Compound	Symmetry	Method	C_v(50 K) [J/(mol K)]	C_v(100 K) [J/(mol K)]	C_v(200 K) [J/(mol K)]	C_v(298 K) [J/(mol K)]	C_v(600 K) [J/(mol K)]	C_v(1000 K) [J/(mol K)]
wurtzite-stannite ZnCu2GeS4	Pmn21	r²SCAN	49.6	104.0	160.0	180.0	194.4	197.6